constrained RPA (on PBEsol's bands without spin) run on Cu(NO3)2 in P21/c, #14 finished: cRPA Hubbard U for the frontier d bands = 3.8 eV, correlation strength U/W of the frontier d bands from constrained RPA = 3.07, ratio (cost of electron transfer between two ions)/(orbital broadening by hopping) = 3.20
constrained RPA (on r2SCAN's bands without spin) run on VMoO5 in P4/nmm, bands: r2scan finished: cRPA Hubbard U for the frontier d bands = 2.7 eV, correlation strength U/W of the frontier d bands from constrained RPA = 1.91, ratio (cost of electron transfer between two ions)/(orbital broadening by hopping) = 1.91
constrained RPA (on r2SCAN's bands without spin) run on Ba2NiTeO6 in R-3m, #166, bands: r2scan finished: cRPA Hubbard U for the frontier d bands = 3.8 eV, J_H (cRPA, frontier d bands) = 0.53 eV, correlation strength U/W of the frontier d bands from constrained RPA = 3.87, ratio (cost of electron transfer between two ions)/(orbital broadening by hopping) = 3.74
constrained RPA (on PBEsol's bands without spin) run on Cu2VO3(PO4) in Cm, #8 finished: cRPA Hubbard U for the frontier d bands = 2.1 eV, correlation strength U/W of the frontier d bands from constrained RPA = 2.17, ratio (cost of electron transfer between two ions)/(orbital broadening by hopping) = 2.51